DFT results

TaNiB [Cmcm] by r2SCAN meta-GGA -> net moment 0.00 μB/formula unit
Rb2NaInP2 [Ibam] by r2SCAN meta-GGA -> net moment 0.00 μB/formula unit